When Ge2TeSe (Pmc21) is calculated with r2SCAN+SOC (remark: The undoped crystal's own electrons and holes change the coefficient by 10 μV/K or more up to 10¹⁹ per cm³ at 600 K and up to 10²⁰ at 900 K, and the second set's often at heavier doping and lower temperature too. Those values hang on the gap, and on giving electrons and holes the same relaxation time. r2SCAN usually makes a gap too narrow. HSE06 gives these bands a gap of 0.36 eV), the thermoelectric power of the undoped crystal at 300 K is 108 μV/K, the thermoelectric power of the undoped crystal at 600 K is 70 μV/K and the thermoelectric power of the undoped crystal at 900 K is 57 μV/K. When ZnWN2 (P6_3mc, hexagonal) (for T = 600 K) is calculated with r2SCAN, the frequency at 50% cumulative lattice thermal conductivity for 100 nm grains is 141 cm^-1 and the frequency at 90% cumulative lattice thermal conductivity for 100 nm grains is 219 cm^-1. When K2CdFeCl6 (P-1, triclinic) is calculated with r2SCAN+U+rVV10, the conduction-band density-of-states effective mass is 1.2 m0, the CB effective density of states at 300 K is 3.3e+19 cm^-3, the energy separation to the next conduction band of the same spin is 0.12 eV, the mh is 6.6 m0, the hole density-of-states effective mass is 6.5 m0 and the effective valence band density of states (300 K) is 4.1e+20 cm^-3. We ran r2SCAN+rVV10 on TiSi(110) deposited on YPt3(110) and found that its ideal work of separation (W_sep) is 4.24 J/m², its shortest interatomic distance across the interface is 2.25 Å and its contact potential difference is -0.81 eV. When Cs2Mg2W3O12 (P2_13, cubic) is calculated with r2SCAN, the computed lowest direct bandgap is 5.41 eV and the computed energy gap including spin-orbit interaction is 5.37 eV. We ran r2SCAN on Mn3RhAs4 (P2/m, monoclinic) and found that its formation energy is -0.43 eV per atom. When TaNbSe (P4/nmm, tetragonal) is calculated with r2SCAN+rVV10, the (ρλ)_max (worst transport axis) is 30.0 ×10⁻¹⁶ Ω m². When interstitial Zn in 10H-ZnS (P63mc) is calculated with HSE06 (remark: further charges may be stable), the (+2/+1) CTL above the VBM is 2.35 eV, the (+2/+1) CTL below the CBM is 1.03 eV, the (+1/0) CTL above the VBM is 2.48 eV and the (+1/0) CTL below the CBM is 0.90 eV. We ran r2SCAN+U on CsNiRhF6 (P312, trigonal) and found that its electron effective mass in the ab plane is 14 m0 and its effective electron mass in the c direction is 40 m0. When NbTaC2 (P4mm) is calculated with HSE06, the computed VBM–CBM gap is 0.00 eV. When YSeF (P63/mmc) is calculated with r2SCAN, the Y 4d electron count per atom (filled states) is 1.4, the Y 4d-band center vs. VBM (occupied states) is -3.37 eV, the Se 4p electron count per atom (filled states) is 4.8, the Se 4p-band center vs. VBM (occupied states) is -1.79 eV, the F 2p electron count per atom (filled states) is 5.6 and the F 2p-band center vs. VBM (occupied states) is -5.02 eV. When Ca2Ge7O16 (P-4b2, tetragonal) is calculated with r2SCAN, the r2SCAN electronic dielectric constant is 3.30. We ran r2SCAN+U on Ba2UPuO6 (I4/m, tetragonal) and found that its spontaneous magnetization is 0.41 T. When Sc12Co6Pd (Im-3, cubic) is calculated with r2SCAN, the elastic tensor component C11 is 90.5 GPa, the elastic tensor component C12 is 68.8 GPa and the elastic tensor component C44 is 35.0 GPa. We ran r2SCAN on FeRhAs4 (P2/m) and found that its shortest Fe–As bond length is 2.34 Å and its shortest Rh–As bond length is 2.47 Å. We ran r2SCAN+rVV10 on ZnTiO3(0001) deposited on CaGa4O7(20-1) and found that its shortest interatomic distance across the interface is 1.88 Å and its dipole potential step across the interface is 0.0347 eV. When WSb4 (C2/c, monoclinic) is calculated with rev-vdW-DF2, the computed VBM–CBM gap is 0.00 eV. We ran r2SCAN on Cu2OCl2 (Fddd) (at 300 K) and found that its median group velocity of heat-carrying phonons along the direction of lowest thermal conductivity is 1.3 km s⁻¹ and its median phonon lifetime (heat-carrying modes, minimum-κ direction) is 9.1 ps. We ran r2SCAN+SOC on electrons in InS (R-3m) and found that its highest power factor normalised by the relaxation time at 600 K with a Seebeck coefficient of magnitude no less than 100 microvolts per K is 4.6 ×10¹⁰ W/(m K² s) and its highest power factor normalised by the relaxation time at 900 K with a Seebeck coefficient of magnitude no less than 100 microvolts per K is 9.4 ×10¹⁰ W/(m K² s). When ZrTaS4 (C2/m, monoclinic) is calculated with r2SCAN+rVV10, the incompressibility is 44 GPa. When BiNiO4 (I4_1md, tetragonal) is calculated with HSE06, the maximum absolute local magnetic moment on Ni (atomic-sphere integration) is 1.07 μB. We ran r2SCAN on a (0 0 1)-oriented surface of CaPt2Ge2 (P4/nmm, tetragonal) (top layer Ge, then 2 Pt) and found that its work function φ is 4.53 eV. When MnAmSbO6 (P-31c, trigonal) is calculated with r2SCAN+U, the ab-plane hole mass is 8.9 m0 and the c-axis hole mass mh,c is 5.2 m0. When MgTi5S10 (P-1, triclinic) is calculated with r2SCAN, the N(EF) is 0.46 per eV per atom.